Lithium at the gallium position (next to 6 Ga and 6 Ta) in tantalum molybdenum gallium carbide (Ta<sub>3</sub>MoGa<sub>2</sub>C<sub>2</sub>) (P3m1) (1 out of 8) was studied in DFT (r2SCAN), where its density of states within about 0.4 eV of the Fermi level equals 0.389 states/eV per atom.
intermetallic AuSn<sub>2</sub>Bi (11-20) (R3m) (thickness t = 8.5 Å) was studied in DFT (r2SCAN) (remark: doubtful), where its density of states within about 0.2 eV of the Fermi level equals 0.576 states/eV per atom.
Ta2Pd9Ag (P4/mmm) was studied in DFT (r2SCAN), where its mean Bader charge (Ta) equals 1.63 e, its mean Bader charge (Pd) equals -0.37 e and its mean Bader charge (Ag) equals 0.08 e.
CuInS<sub>2</sub>(110) with a CuGaSe<sub>2</sub>(110) overlayer was studied in r²SCAN+rVV10, where its work of separation equals 1.24 J/m², its shortest distance across equals 2.25 Å and its interface dipole equals 0.00 eV.
Within DFT (r2SCAN), HfTi<sub>2</sub>Ni<sub>3</sub>PdAs<sub>4</sub> (Pm) is found to have a formation energy of -0.76 eV/atom.
Within DFT (r2SCAN), intermetallic Sr<sub>5</sub>RhAg (P2<sub>1</sub>/m) is found to have a states at the Fermi level per eV per atom of its element (Sr 4d) of 0.50, a states at the Fermi level per eV per atom of its element (Rh 4d) of 0.19 and a states at the Fermi level per eV per atom of its element (Ag 4d) of 0.018.
Within hybrid DFT (HSE06), molybdenum at the niobium position in barium niobium oxide (Ba<sub>4</sub>Nb<sub>2</sub>O<sub>9</sub>) (P6<sub>3</sub>/m) is found to have a transition level above valence band (+1/0) of 3.39 eV, a transition level below conduction band (+1/0) of 1.77 eV and a transition level above valence band (0/-1) of 4.17 eV.
Within DFT (r2SCAN), copper cadmium vanadium oxide (CuCdVO<sub>4</sub>) (Cmcm) is found to have a highest polar longitudinal frequency of 870 cm-1.
MgZr5Ru6 (Immm) was studied in DFT (r2SCAN), where its formation energy equals -0.64 eV/atom.
Within DFT-PBEsol, hafnium titanium nickel antimonide (HfTi<sub>2</sub>Ni<sub>4</sub>Sb<sub>4</sub>) (Ama2) (at the lattice parameters of HfTi<sub>2</sub>Pt<sub>4</sub>Sb<sub>4</sub>) is found to have a mean electron effective mass of 0.62 m_e.
Within hybrid DFT (HSE06), cadmium zinc selenide (Cd<sub>3</sub>ZnSe<sub>4</sub>) (Cm) is found to have a volume of 27.5 Å³/atom.
YSi<sub>3</sub>N<sub>5</sub> (P2<sub>1</sub>2<sub>1</sub>2<sub>1</sub>) (T = 600 K) was studied in DFT (r2SCAN), where its frequency below which heat is carried in 100 nm grains (50%) equals 99 cm-1 and its frequency below which heat is carried in 100 nm grains (90%) equals 541 cm-1.
Within vdW-DF3-opt1, Ti2MoGa2 (P4/mbm) is found to have a density of states within about 0.2 eV of the Fermi level of 0.660 states/eV per atom.
Within DFT-PBEsol, Pd3Pt2Ni3 (R3m) (at 4 GPa) is found to have a density of states within about 0.2 eV of the Fermi level of 1.547 states/eV per atom, a spin polarisation near the Fermi level of -54.15 % and a largest spin moment on one atom of 0.830 μB.
intermetallic Cu<sub>3</sub>Ag (P-1) was studied in DFT (r2SCAN), where its states at the Fermi level equals 0.28 per eV per atom.
Within DFT-PBEsol, CaIrN (P42/mmc) is found to have a lowest optical phonon at the zone centre (negative if imaginary) of 67.80 cm⁻¹.
Within DFT (r2SCAN), intermetallic FePt<sub>2</sub>Sn<sub>4</sub> (R-3m) is found to have a field gradient Vzz (Fe) of -5.28 ×10²¹ V/m² and a field gradient's asymmetry (Fe) of 0.43.
Within DFT (r2SCAN), Li<sub>5</sub>BrCl<sub>4</sub> (C2/m) is found to have a nearest neighbours (Li–Cl) of 2.50 Å and a nearest neighbours (Li–Br) of 2.67 Å.
intermetallic Ti<sub>3</sub>Ir<sub>2</sub>Au (P4/mmm) was studied in DFT (r2SCAN), where its elastic constant (C11) equals 328 GPa, its elastic constant (C12) equals 100 GPa, its elastic constant (C13) equals 163 GPa, its elastic constant (C33) equals 263 GPa, its elastic constant (C44) equals 92.1 GPa and its elastic constant (C66) equals 62.8 GPa.
Ti<sub>2</sub>SnS<sub>3</sub>Se<sub>3</sub> (P3m1) was studied in hybrid DFT (HSE06) (remark: doubtful), where its computed smallest direct gap equals 0.539 eV.
A random substitutional alloy of Cu<sub>0.375</sub>Ag<sub>0.625</sub>AlS<sub>2</sub> (I-42d) was studied in DFT (r2SCAN), where its volume equals 20.1 Å³/atom.
intermetallic Nb<sub>3</sub>Pd<sub>2</sub> (101) (I4/mmm) (thickness t = 5.5 Å) was studied in optB88-vdW (remark: doubtful: it includes the strain energy of another functional's geometry), where its surface energy equals 2.27 J/m2.
rubidium gold bromide (Rb<sub>2</sub>AuBr) (Cmcm) was studied in r²SCAN+rVV10, where its volume equals 37.7 Å³/atom.
Within DFT (r2SCAN), Ni4Pd5 (I4/mmm) is found to have an interband ε2 (3 eV) of 10 and an interband ε2 (5 eV) of 5.1.